Calculated properties

1. orthorhombic BaEr2NiO5 [Immm]: r²SCAN+U largest spin moment within a sphere without 4f moments 1.60 μB